{"compound": "Hf4N2PZn", "space_group": "P-6m2", "method": "r2SCAN", "electrons per atom (filled shells, N 2p)": 4.1, "band centre from the Fermi level (filled shells, N 2p) [eV]": -5.64}
{"compound": "SrHgGa2Cl8", "space_group": "R-3", "method": "r2SCAN+rVV10", "electrons per atom (filled shells, Hg 5d)": 10, "band centre from the valence band top (filled shells, Hg 5d) [eV]": -3.85, "electrons per atom (filled shells, Ga 4s)": 0.8, "band centre from the valence band top (filled shells, Ga 4s) [eV]": -9.65, "electrons per atom (filled shells, Ga 4p)": 1.5, "electrons per atom (filled shells, Cl 3p)": 5.5}
{"compound": "rhombohedral antimony telluride", "method": "r2SCAN+rVV10", "electrons per atom (filled shells, Sb 5s)": 1.9, "band centre from the valence band top (filled shells, Sb 5s) [eV]": -9.21, "electrons per atom (filled shells, Sb 5p)": 2.8, "electrons per atom (filled shells, Te 5s)": 1.9, "band centre from the valence band top (filled shells, Te 5s) [eV]": -11.42, "electrons per atom (filled shells, Te 5p)": 4.3}
{"compound": "Br6Hg2KLi", "space_group": "R-3", "method": "r2SCAN+rVV10", "electrons per atom (filled shells, K 3p)": 6.0, "band centre from the valence band top (filled shells, K 3p) [eV]": -11.59, "electrons per atom (filled shells, Hg 5d)": 10, "band centre from the valence band top (filled shells, Hg 5d) [eV]": -5.50, "electrons per atom (filled shells, Br 4p)": 5.6, "band centre from the valence band top (filled shells, Br 4p) [eV]": -1.14}
{"compound": "C30H24O4P2", "space_group": "P-1", "method": "r2SCAN+rVV10", "electrons per atom (filled shells, C 2p)": 2.9, "band centre from the valence band top (filled shells, C 2p) [eV]": -4.15, "electrons per atom (filled shells, H 1s)": 0.7, "band centre from the valence band top (filled shells, H 1s) [eV]": -5.25, "electrons per atom (filled shells, P 3p)": 1.6, "band centre from the valence band top (filled shells, P 3p) [eV]": -5.54}
{"compound": "Pd5Sb3Sr2", "space_group": "Ibam", "method": "r2SCAN", "electrons per atom (filled shells, Pd 4d)": 9.5, "band centre from the Fermi level (filled shells, Pd 4d) [eV]": -2.97, "electrons per atom (filled shells, Sb 5s)": 1.6, "band centre from the Fermi level (filled shells, Sb 5s) [eV]": -9.88, "electrons per atom (filled shells, Sb 5p)": 3.7, "band centre from the Fermi level (filled shells, Sb 5p) [eV]": -3.39}
{"compound": "CoCrHf", "space_group": "Imma", "method": "r2SCAN", "electrons per atom (filled shells, Hf 5d)": 3.1, "band centre from the Fermi level (filled shells, Hf 5d) [eV]": -2.32, "electrons per atom (filled shells, Cr 3d)": 5.1, "band centre from the Fermi level (filled shells, Cr 3d) [eV]": -2.13, "electrons per atom (filled shells, Co 3d)": 7.9, "band centre from the Fermi level (filled shells, Co 3d) [eV]": -1.88}
{"compound": "Rh2Zr2O7", "space_group": "Fd-3m", "method": "r2SCAN", "electrons per atom (filled shells, Rh 4d)": 7.3, "band centre from the valence band top (filled shells, Rh 4d) [eV]": -2.00, "electrons per atom (filled shells, Zr 4d)": 1.7, "band centre from the valence band top (filled shells, Zr 4d) [eV]": -5.48, "electrons per atom (filled shells, O 2p)": 4.9, "band centre from the valence band top (filled shells, O 2p) [eV]": -4.58}